DFT results

rhombohedral GeTe(11-20)/trigonal BaMg2P2(10-11) stack | r²SCAN+rVV10 with HSE06 band edges | conduction band offset Ec(GeTe) − Ec(BaMg2P2) -0.47 eV